{"compound": "CrF6Mg", "space_group": "R-3", "method": "r2SCAN+U", "effective DOS Nv (T = 300 K) [per cm³]": 1.6e+21, "energy offset ΔE to the next same-spin valence band [eV]": 0.00, "splitting between the highest spin-up and highest spin-down valence states [eV]": 1.57}
{"compound": "C8H14N4NiO8", "space_group": "C2/c", "method": "r2SCAN+rVV10", "effective DOS Nv (T = 300 K) [per cm³]": 3.8e+20, "energy offset ΔE to the next same-spin valence band [eV]": 0.00, "splitting between the highest spin-up and highest spin-down valence states [eV]": 0.12}
{"compound": "CaMg30MnO32", "space_group": "P4/mmm", "method": "r2SCAN+U", "effective DOS Nv (T = 300 K) [per cm³]": 5.6e+20, "energy offset ΔE to the next same-spin valence band [eV]": 0.08, "splitting between the highest spin-up and highest spin-down valence states [eV]": 1.91}
{"compound": "AuBr6CuRb", "space_group": "P1", "method": "r2SCAN+rVV10", "effective DOS Nv (T = 300 K) [per cm³]": 2.3e+20, "energy offset ΔE to the next same-spin valence band [eV]": 0.18, "splitting between the highest spin-up and highest spin-down valence states [eV]": 0.14}
{"compound": "Na2Cu(C5O5)2·6H2O", "space_group": "P-1", "method": "r2SCAN+rVV10", "effective DOS Nv (T = 300 K) [per cm³]": 1.8e+20, "energy offset ΔE to the next same-spin valence band [eV]": 0.09, "splitting between the highest spin-up and highest spin-down valence states [eV]": 0.01}
{"compound": "Bi2NiMnO6", "space_group": "P21/c", "method": "r2SCAN+U", "effective DOS Nv (T = 300 K) [per cm³]": 9.2e+19, "energy offset ΔE to the next same-spin valence band [eV]": 0.00, "splitting between the highest spin-up and highest spin-down valence states [eV]": 0.14}
{"compound": "NpAmO5", "space_group": "C2/c", "method": "DFT-r2SCAN", "effective DOS Nv (T = 300 K) [per cm³]": 4.5e+19, "energy offset ΔE to the next same-spin valence band [eV]": 0.26, "splitting between the highest spin-up and highest spin-down valence states [eV]": 0.30}
{"compound": "UH4C8O6", "space_group": "P-1", "method": "r2SCAN+rVV10", "effective DOS Nv (T = 300 K) [per cm³]": 2.1e+20, "energy separation between the two highest valence bands [eV]": 0.33}
{"compound": "CrRbSe2", "space_group": "R-3m", "method": "r2SCAN+rVV10", "effective DOS Nv (T = 300 K) [per cm³]": 8.6e+19, "energy offset ΔE to the next same-spin valence band [eV]": 0.00, "splitting between the highest spin-up and highest spin-down valence states [eV]": 0.11}
{"compound": "C12H10CoN8", "space_group": "P-1", "method": "r2SCAN+rVV10", "effective DOS Nv (T = 300 K) [per cm³]": 7.2e+20, "energy offset ΔE to the next same-spin valence band [eV]": 0.08}
{"compound": "Y2NiAlO6", "space_group": "P21/c", "method": "r2SCAN+U", "effective DOS Nv (T = 300 K) [per cm³]": 1.6e+20, "energy offset ΔE to the next same-spin valence band [eV]": 0.00, "splitting between the highest spin-up and highest spin-down valence states [eV]": 0.45}
{"compound": "RbNiRhCl6", "space_group": "P312", "method": "r2SCAN+U+rVV10", "effective DOS Nv (T = 300 K) [per cm³]": 1e+21, "energy offset ΔE to the next same-spin valence band [eV]": 0.00, "splitting between the highest spin-up and highest spin-down valence states [eV]": 0.00}
{"compound": "Ba3CrO9Pu2", "space_group": "P-3m1", "method": "DFT-r2SCAN", "effective DOS Nv (T = 300 K) [per cm³]": 5.5e+20, "energy offset ΔE to the next same-spin valence band [eV]": 0.03, "splitting between the highest spin-up and highest spin-down valence states [eV]": 0.14}
{"compound": "Br6Cs2InTi", "space_group": "C2/m", "method": "r2SCAN+U+rVV10", "effective DOS Nv (T = 300 K) [per cm³]": 1.6e+20, "energy offset ΔE to the next same-spin valence band [eV]": 0.00, "splitting between the highest spin-up and highest spin-down valence states [eV]": 0.00}
{"compound": "Eu2N8Si5", "space_group": "Pmn21", "method": "DFT-r2SCAN", "effective DOS Nv (T = 300 K) [per cm³]": 1.7e+21, "energy offset ΔE to the next same-spin valence band [eV]": 0.00, "splitting between the highest spin-up and highest spin-down valence states [eV]": 2.56}
{"compound": "Cl6KMnTi", "space_group": "C2/c", "method": "r2SCAN+U+rVV10", "effective DOS Nv (T = 300 K) [per cm³]": 4.4e+20, "energy offset ΔE to the next same-spin valence band [eV]": 0.00, "splitting between the highest spin-up and highest spin-down valence states [eV]": 1.90}